DFT results

Task: estimate the r²SCAN+rVV10 result for monoclinic SrAl4O7 (100) grown on InSe (0001) [P63/mmc].
Answer: ideal work of separation (W_sep) 0.292 J/m^2, shortest interatomic distance across the interface 3.13 Å and interface dipole (ID) -0.211 eV

Q: What does r²SCAN+rVV10 give for hexagonal WSe2 (0001) grown on tetragonal SnO2 (101)?
A: The ideal work of separation (W_sep) is 0.472 J/m^2, the shortest interatomic distance across the interface is 2.95 Å and the interface dipole (ID) is -0.742 eV.

Q: What does r²SCAN+rVV10 give for normal spinel MgIn2S4 (100) grown on tetragonal CaMoO4 (001)?
A: The ideal work of separation (W_sep) is 0.621 J/m^2, the shortest interatomic distance across the interface is 2.29 Å and the interface dipole (ID) is 0.443 eV.

Task: estimate the r²SCAN+rVV10 result for P-1 HfZrO4(001) [baddeleyite (001)] on Pnma GeSe(001).
Answer: ideal work of separation (W_sep) 0.48 J/m^2, shortest interatomic distance across the interface 1.98 Å and interface dipole (ID) -0.01 eV

Task: estimate the r²SCAN+rVV10 result for tetragonal HfH2 (112) grown on cubic TiC (100).
Answer: ideal work of separation (W_sep) 2.47 J/m^2, shortest interatomic distance across the interface 2.20 Å and ΔΦ (HfH2 relative to TiC) -1.27 eV

Q: What does r²SCAN+rVV10 give for pyrochlore Bi2Ru2O7 (111) grown on orthorhombic Ag3PS4 (010) (remark: this method failed a lab check: work of separation)?
A: The ideal work of separation (W_sep) is 0.91 J/m^2.

Task: estimate the r²SCAN+rVV10 result for orthorhombic V2B3 (010) grown on orthorhombic VB (010).
Answer: ideal work of separation (W_sep) 8.47 J/m^2, shortest interatomic distance across the interface 2.30 Å and ΔΦ (V2B3 relative to VB) 0.174 eV

Q: What does r²SCAN+rVV10 give for ZrC (001) covered by TiN (001)?
A: The separation work is 1.41 J/m^2, the work of adhesion (limited to the metal's work of cohesion) is 1.41 J/m^2, the equilibrium contact angle is 102 deg and the interface distance d_int is 2.50 Å.

Q: What does r²SCAN+rVV10 give for I41/amd YSi2(001) on P4/mmm FePt(001)?
A: The ideal work of separation (W_sep) is 4.71 J/m^2, the shortest interatomic distance across the interface is 2.37 Å and the ΔΦ (YSi2 relative to FePt) is 0.00 eV.

Q: What does r²SCAN+rVV10 give for I41md NbP(103) on P4/mmm CoPt(100)?
A: The ideal work of separation (W_sep) is 3.27 J/m^2, the shortest interatomic distance across the interface is 2.14 Å and the ΔΦ (NbP relative to CoPt) is 0.46 eV.

Q: What does r²SCAN+rVV10 give for LiTaO3 (10−10) covered by Pt (111) (remark: this method failed a lab check: a work of adhesion's change between two substrates)?
A: The separation work is 1.24 J/m^2, the work of adhesion (limited to the metal's work of cohesion) is 1.24 J/m^2 and the equilibrium contact angle is 114 deg.

Task: estimate the r²SCAN+rVV10 result for trigonal BaMg2P2 (0001) grown on hexagonal BN (0001).
Answer: ideal work of separation (W_sep) 0.36 J/m^2, shortest interatomic distance across the interface 2.90 Å and interface dipole (ID) 0.71 eV

Q: What does r²SCAN+rVV10 give for vacancy-ordered double perovskite Cs2ZrCl6 (100) grown on tetragonal Cu2WS4 (001)?
A: The ideal work of separation (W_sep) is 0.169 J/m^2, the shortest interatomic distance across the interface is 3.59 Å and the interface dipole (ID) is -0.164 eV.

Q: What does r²SCAN+rVV10 give for monoclinic MoO2 (100) grown on monoclinic ZrSe3 (001), fit 2 (remark: this method failed a lab check: work of separation)?
A: The ideal work of separation (W_sep) is 0.611 J/m^2.

Task: estimate the r²SCAN+rVV10 result for antifluorite Na2O (111) grown on rhombohedral Sb2Te3 (0001).
Answer: ideal work of separation (W_sep) 0.326 J/m^2, shortest interatomic distance across the interface 3.08 Å and interface dipole (ID) -1.47 eV

Q: What does r²SCAN+rVV10 give for tetragonal MgF2 (110) grown on trigonal AgScSe2 (10-10)?
A: The ideal work of separation (W_sep) is 0.96 J/m^2, the shortest interatomic distance across the interface is 2.22 Å and the interface dipole (ID) is -0.18 eV.